Calculated properties

As_(Ge,Si) at the C49-TiSi$_{2}$(010)/Si$_{0.5}$Ge$_{0.5}$(001) interface, 0.81·10¹⁴ at./cm² / DFT-r2SCAN (remark: the reference site may not be converged; an idealized interface; this method failed its lab check) / segregation energy (from the interior of Si0.5Ge0.5) -1.46 eV / segregation energy (from the interior of C49-TiSi2) -1.40 eV
CaRh$_{2}$O$_{6}$ in P$\bar{3}$1m / DFT-r2SCAN (remark: doubtful) / lowest optical phonon at the zone centre (negative if imaginary) 93.36 cm⁻¹
Ti$_{6}$GaP$_{2}$ in P$\bar{6}$2m / DFT-r2SCAN / resistivity times mean free path along worst axis 47.8 ×10⁻¹⁶ Ω m²
TaMo$_{2}$B$_{4}$ in Immm / DFT-r2SCAN / absorption of a small sphere in water (400 to 700 nm) 16 μm²/μm³ / absorption of a small sphere in water (700 to 1350 nm) 3.1 μm²/μm³
La$_{2}$Ag$_{4}$Ga$_{3}$Sn in P$\bar{4}$m2 / DFT-r2SCAN / volume 22 Å³ per atom
Al$_{3}$N$_{2}$P in I$\bar{4}$m2 / DFT-PBEsol / volume 13 Å³ per atom
LiVPtHg in F-43m / optB88-vdW / elastic constant C44 49.06 GPa / Poisson's ratio (Hill average) 0.410 / longitudinal speed of sound in a polycrystal 3.702 km/s / transverse speed of sound in a polycrystal 1.448 km/s / elastic Debye temperature 195.2 K
CaF2 in Fm-3m, vacancy of Ca next to a vacancy of Ca / PBE0 (remark: the host may rearrange around v_Ca–v_Ca(-1); the host may rearrange around v_Ca(0)) / binding energy (positive if they attract) (v_Ca(-1) + v_Ca(0) → v_Ca–v_Ca(-1)) 1.41 eV
YRu$_{2}$P$_{2}$ in I4/mmm / SevenNet-0 (machine-learned potential) / lowest optical phonon at the zone centre (negative if imaginary) 32.91 cm⁻¹
Ir$_{2}$ZnSn in I4/mmm / DFT-r2SCAN / mean Bader basin volume (Ir) 18.7 Å³ / mean Bader basin volume (Zn) 10.2 Å³ / mean Bader basin volume (Sn) 13.5 Å³
Hf3TiC4 in R-3m / DFT-r2SCAN / bulk modulus 246 GPa
Mo$_{3}$VS$_{6}$Se$_{2}$ in Cm, neutral vacant Mo site (next to 2 S and 4 Se), pure-element reservoirs, 24-atom supercell / rVV10 (remark: doubtful: the cell, or its vacuum, may be too small for this result) / formation energy 4.7 eV